Calculated properties

With r2SCAN, we obtain for cubic Al$_{12}$Y$_{17}$ (I$\bar{4}$3m, cubic) a density of states at the Fermi level of 0.52 per eV per atom.

Calculations on monoclinic As$_{5}$B$_{6}$Sb (Cm, monoclinic) (-1% equibiaxial strain in (001)) with HSE06 yield a cell length a of 17.64 Å, a b lattice parameter of 3.394 Å, a c of 5.959 Å, a density ρ of 5.528 g/cm3, a mean NN distance of 2.061 Å and a shortest As–neighbor distance in the first coordination shell of 2.017 Å.

Calculations on a tetragonal InRh$_{2}$Zr$_{2}$(100) slab (P4/mbm, tetragonal) (11.2 Å thick) with HSE06 yield a near-Fermi-level density of states (DOS, window half-width ≈ 0.2 eV) of 0.399 states/eV per atom.

Calculations on orthorhombic InMg$_{5}$Sn$_{2}$ (Immm, orthorhombic) with r2SCAN yield a worst-axis resistivity scaling figure of merit ρ$_{0}$ × λ of 19.3 ×10⁻¹⁶ Ω m².

With r2SCAN+rVV10 with HSE06 band edges, we obtain for SrGeO$_{3}$(10$\bar{1}$) on an YOF(0001) substrate a valence band offset of SrGeO$_{3}$ with respect to YOF of -0.60 eV and a conduction band offset of SrGeO$_{3}$ with respect to YOF of -1.99 eV.

Calculations on Ca8InGa2 (C2/m) with r2SCAN yield a C44 of 25.6 GPa, a C55 of 9.8 GPa, a C66 of 23.2 GPa, a C15 of -4.6 GPa, a C25 of -0.1 GPa and a C35 of -0.3 GPa.

With r2SCAN, we obtain for hexagonal In$_{3}$Pt$_{2}$Ti$_{3}$ (P$\bar{6}$2m, hexagonal) an unscreened plasma frequency of 2.95 eV, a v$_{F}$,rms of 4.32 ×10⁵ m/s, a product of electrical resistivity ρ and carrier mean free path λ of 27.0 ×10⁻¹⁶ Ω m², a minimum plasma frequency of 1.85 eV, a highest plasma frequency ω$_{p}$ in any direction of 4.39 eV and a product of bulk resistivity and mean free path (ρ$_{0λ}$) along the optimal axis of 13.0 ×10⁻¹⁶ Ω m².

Calculations on tetragonal C$_{3}$H$_{6}$N$_{2}$O (I4$_{1}$/a, tetragonal) with r2SCAN+rVV10 yield an oxygen electric field gradient (V$_{zz}$) of -11.6 ×10²¹ V/m², an asymmetry parameter η of the O EFG tensor of 0.91, a magnitude of the O quadrupole coupling constant of 7.21 MHz, a highest NQR transition frequency for O of 1.94 MHz, a nitrogen electric field gradient (V$_{zz}$) of -8.74 ×10²¹ V/m² and an asymmetry parameter η of the N EFG tensor of 0.25.

With PBEsol, we obtain for β-Ga2O3 (C2/m) (+3% biaxial strain in the (010) plane) a lowest zone-center optical phonon frequency (negative if imaginary) of 103.9 cm⁻¹, a direction-averaged optical dielectric constant of 4.309 and a long-wavelength index of refraction (isotropic average) of 2.076. Measurements on unstrained Ga2O3 (C2/m) find an electronic permittivity of 3.72 (square of refractive index) and a refractive index of 1.92 (at 589 nm).

With r2SCAN, we obtain for V3CoB4 (Pmm2) a formation energy of -0.69 eV per atom.

Calculations on CdI2-type NiO$_{2}$ (ε_[1$\bar{1}$00] = +0.75%, uniaxial) with HSE06+D3(BJ) yield a calculated min. direct gap of 2.535 eV.

Calculations on corundum (Al$_{2}$O$_{3}$) with r2SCAN yield a thermal pressure slope ∂P$_{th}$/∂T along a at 300 K of 4.2 MPa/K, a b-axis thermal pressure coefficient at 300 K of 4.2 MPa/K and a temperature derivative of thermal pressure in the c direction at 300 K of 4.3 MPa/K.